DFT results

Within DFT-r2SCAN, Ti2TaZn6(10-10) surface (space group P6/mmm) (6.3 Å thin film) is found to have a surface energy of 1.8 J/m2.

Within DFT-r2SCAN, Zr2CS MAX phase(10-10) surface is found to have a surface energy of 1.8 J/m2.

MoPt2-type VPt2(110) surface (terminated by VPt2 over VPt2) was studied in DFT-r2SCAN, where its surface energy equals 2.1 J/m2.

In experiments on Si3N4 (phase not stated), the mean surface energy is 1.8 J/m² (powder, clean, not oxidised). β-Si3N4(0001) surface (terminated by Si3N4 over Si3N4) was studied in DFT-r2SCAN, where its surface energy equals 3.0 J/m2.

The (210) surface of TiRe (space group Pm-3m) was studied in DFT-PBEsol, where its surface energy equals 3.2 J/m2.

C49 ZrSi2(010) surface (terminated by Si over Zr) was studied in DFT-r2SCAN, where its surface energy equals 1.8 J/m2.

Within DFT-r2SCAN, Sr3FeN3(11-22) surface (space group P63/m) is found to have a surface energy of 0.9 J/m2.

Within DFT-r2SCAN, LaMn2Ge2H(103) surface (space group I4mm) is found to have a surface energy of 1.0 J/m2.

SiClF3(041) surface (space group Cmc21) was studied in r2SCAN+rVV10, where its surface energy equals 0.1 J/m2.

Ca2Rh(101) surface (space group I4/mcm) (6.9 Å thin film) was studied in DFT-r2SCAN, where its surface energy equals 0.8 J/m2.

Nb2WB2(111) surface (space group P4/mbm) was studied in DFT-r2SCAN, where its surface energy equals 3.5 J/m2.

Within DFT-r2SCAN, the (12-32) surface of Mg3RuO6 (space group R-3) is found to have a surface energy of 1.1 J/m2.